First-principles data

Ba2HgF8 (Immm)
functional: r²SCAN
field gradient Vzz (Ba): -1.85 ×10²¹ V/m²
quadrupole coupling size (Ba): 10.6 MHz
highest NQR line (Ba): 5.32 MHz